* Ba$_{3}$Hf$_{2}$O$_{7}$ (I4/mmm): HSE06 (on a learned potential's structures, which DFT didn't relax again where its forces were small, with any size correction from that potential's own relaxations, and in HSE06's lattice) migration barrier for interstitial Cu along the easiest path, by HSE06 0.455 eV